Simulation summary

* Li₁₇Sn₂Ge (R3̄m): r2SCAN meta-GGA density 1.98 g/cm³, energy above competing phases 26 meV/atom, cohesive energy 2.12 eV/atom, states at Fermi level 0.22 per eV per atom
* CuCoI3 (P63): r2SCAN+U+rVV10 density 5.48 g/cm³, energy above competing phases 114 meV/atom
* Rb₄Mn₃Cl₁₂ (Im3̄m): r2SCAN+U density 3.04 g/cm³, energy above competing phases 1 meV/atom, states at Fermi level 0.11 per eV per atom
* CdGeO3 (C2/c): r2SCAN meta-GGA density 5.94 g/cm³, energy above competing phases 5 meV/atom, cohesive energy 4.33 eV/atom [experiment: density = 5.7 g/cm³ (diopside type, direct density measurement)]
* ScPd₆Cu (Fm3̄m): r2SCAN meta-GGA density 10.36 g/cm³, cohesive energy 4.50 eV/atom, states at Fermi level 0.81 per eV per atom
* Y4Zr3O12 (P-1): DFT (PBEsol) density 5.51 g/cm³
* KCuHfSe₃ (Cmcm): r2SCAN+rVV10 density 6.13 g/cm³, energy above competing phases -28 meV/atom, cohesive energy 4.60 eV/atom
* NbVMo (I4mm): DFT (PBEsol) density 8.737 g/cm³, mean distance to the nearest neighbour 2.667 Å, lattice constant a 3.111 Å, lattice constant c 9.421 Å, mean distance from the V site to its 8 nearest neighbours 2.686 Å
* ScZrH₃ (P4/nmm): r2SCAN meta-GGA density 4.31 g/cm³, energy above competing phases 47 meV/atom, cohesive energy 3.95 eV/atom, states at Fermi level 0.46 per eV per atom
* La2Be2O5 (C2/c): r2SCAN meta-GGA density 6.07 g/cm³, energy above competing phases 10 meV/atom, cohesive energy 6.66 eV/atom [experiment: density = 6.061 g/cm³ (monoclinic, single crystal, X-ray density, X-ray diffraction)]
* TlPaO₃ (Pm3̄m): r2SCAN meta-GGA density 9.57 g/cm³, cohesive energy 6.34 eV/atom
* TlHgF₂ (C2/m): r2SCAN+rVV10 density 9.87 g/cm³, energy above competing phases 28 meV/atom, cohesive energy 2.82 eV/atom
* Na₃NbSe₄ (Pmn2₁): DFT (PBE) density 2.99 g/cm³, energy above competing phases 8 meV/atom, cohesive energy 3.56 eV/atom
* NaMnF₃ (sodium manganese trifluoride) (Fdd2): r2SCAN+U density 3.12 g/cm³, energy above competing phases 56 meV/atom [experiment: NaMnF3 (Pnma): density = 3.492 g/cm³ (X-ray density)]
* RbK₂VO₄ (Cc): r2SCAN meta-GGA density 3.12 g/cm³, energy above competing phases 37 meV/atom, cohesive energy 4.63 eV/atom
* ThIrSi (P4/nmm): DFT (PBE) density 12.39 g/cm³, cohesive energy 6.94 eV/atom, states at Fermi level 0.79 per eV per atom